First-principles data

| Compound | Symmetry | System | Theory | Result |
|---|---|---|---|---|
| YNi4Sn | Cmmm | - | mBEEF | DOS within ~0.4 eV of EF 0.748 states/eV per atom |
| Ba2ZnHg3Al2Ge2 | C2 | - | SG4 | DOS within ~0.4 eV of EF 0.344 states/eV per atom |
| rhombohedral AsP₃Sc₈Te₄ | R3̄m, no. 166 | at the lattice parameters of Sc₈AsP₃Se₄ | GGA-PBEsol | DOS within ~0.4 eV of EF 0.372 states/eV per atom |
| tetragonal PtS₄Zr | I4₁md, no. 109 | - | r²SCAN | DOS within ~0.4 eV of EF 0.324 states/eV per atom |
| monoclinic Al₉NbTi₂ | C2/m, no. 12 | - | LDA | DOS within ~0.4 eV of EF 0.364 states/eV per atom |
| orthorhombic Ge₃S₂Se | Ima2, no. 46 | - | rev-vdW-DF2 | DOS within ~0.4 eV of EF 0.091 states/eV per atom; mixing enthalpy with respect to Amm2 GeS and Amm2 GeSe 2.213 meV/atom |
| PbSiGe4 | Cc | - | GGA-PBEsol | DOS within ~0.4 eV of EF 0.074 states/eV per atom; GH 36.83 GPa; E_Hill 91.70 GPa; highest zone-center phonon frequency of the computed cell 370.2 cm⁻¹; mixing enthalpy with respect to Imm2 PbGe₂ and Imm2 SiGe₂ 16.59 meV/atom; Poisson's ratio (Voigt–Reuss–Hill average) 0.245 |
| Nb4Co3Ni3Al2 | Pm | - | GGA-PBEsol | DOS within ~0.4 eV of EF 1.177 states/eV per atom |